First-principles data

crystal  space group  system  method  result
Y₂NiGeO₆  P2₁/c  -  r2SCAN+U  ΔE to next VB (same spin) 0.01 eV
Ca₃PtAs₂  Pnma  -  DFT (r2SCAN)  mass per unit volume 5.33 g cm⁻³; decomposition energy (negative if stable) 37 meV atom⁻¹; energy of cohesion 4.19 eV/atom
Sc₃InAl₂N₆  P3̄m1  -  DFT-PBEsol  volume per atom 10 Å³ per atom
Li₆CuF₈  I4/mmm  -  DFT (r2SCAN)  energy above the ground-state hull 43 meV atom⁻¹; energy of cohesion 4.22 eV/atom; mass per unit volume 3.16 g cm⁻³
NiF₃  C2/m  -  r2SCAN+U+rVV10  ∂Eg/∂p -14.8 meV/GPa; theoretical volume deformation potential of the band gap aV 0.46 eV; theoretical volume deformation potential of the minimum direct band gap 0.69 eV; d ln μ/d ln V of the magnetic moment μ 0.15; bulk modulus under hydrostatic loading 30.8 GPa
BaMo₂TeO₉  P2₁  -  DFT (r2SCAN)  largest linear electro-optic coefficient 9.00 pm/V; maximum n³r 78.6 pm/V; largest n³r divided by the dielectric constant along the field 3.63 pm/V
Fe₁₃Ge₃(111) slab  Pm3̄m  half a plane of Fe termination above 4 Fe and 4 Fe and, on the other side, half a plane of Fe termination above FeGe₃  DFT (r2SCAN)  surface energy averaged over both terminations 2.14 J m⁻²; average isotropic surface stress (positive = tensile) 1.5 N/m
Sc₃IrGaAl₂Ge₂  Amm2  -  DFT (r2SCAN)  electric field gradient (EFG) Vzz at gallium nuclei -8.04 ×10²¹ V/m²; (Vxx − Vyy)/Vzz at the Ga site 0.52; Ga quadrupolar coupling magnitude 33.2 MHz; highest nuclear quadrupole resonance frequency of gallium 17.4 MHz; electric field gradient (EFG) Vzz at aluminum nuclei -3.04 ×10²¹ V/m²; (Vxx − Vyy)/Vzz at the Al site 0.55
NaCuTiS₃  Pnma  Nb_Ti  r2SCAN with HSE06 band edges  (1+/0) donor level above the valence band 0.54 eV; donor ionization energy (1+/0) 0.42 eV
TiNbAuZn  Pmmm  -  DFT (r2SCAN)  average Bader charge of Ti 1.23 e; average Bader charge of Nb 0.60 e; average Bader charge of Au -1.54 e; average Bader charge of Zn -0.29 e
ErMn₂Si₂  I4/mmm  -  DFT (r2SCAN)  real dielectric function ε1(633 nm) 3.0; imaginary part of the dielectric constant at a wavelength of 633 nm 18
SrMg₂Ga₂N₄  Cm  -  hybrid DFT (HSE06)  theoretical min. direct gap 2.99 eV; theoretical electronic band gap Eg with SOC included 2.98 eV